DFT-r2SCAN predicts that BaAg2ZnF8 (P-1, No. 2) (temperature: 300 K) has a cubic anharmonic force as a percentage of the harmonic force at classical thermal displacements of 24, a percentage share of four-phonon interactions in the scattering of heat-conducting phonons of 12 and a coherence contribution to lattice thermal conductivity in percent of 20.
r2SCAN+rVV10 predicts that Ba2ZnAs2 (Ibam) (at 600 K) has a cubic anharmonic force as a percentage of the harmonic force at classical thermal displacements of 29, a percentage share of four-phonon interactions in the scattering of heat-conducting phonons of 10 and a coherence contribution to lattice thermal conductivity in percent of 17.
r2SCAN+rVV10 predicts that CuGaTeSe (R3m, No. 160) (temperature: 300 K) has a cubic anharmonic force as a percentage of the harmonic force at classical thermal displacements of 23, a percentage share of four-phonon interactions in the scattering of heat-conducting phonons of 13 and a coherence contribution to lattice thermal conductivity in percent of 1.
DFT-r2SCAN predicts that La2TiS5 (Pnma, No. 62) (temperature: 600 K) has a cubic anharmonic force as a percentage of the harmonic force at classical thermal displacements of 21, a percentage share of four-phonon interactions in the scattering of heat-conducting phonons of 9 and a coherence contribution to lattice thermal conductivity in percent of 28.